formula	symmetry	functional	total spin moment per formula unit [μB]
Au4GaSn3Sb	R3m	DFT (PBEsol)	0.00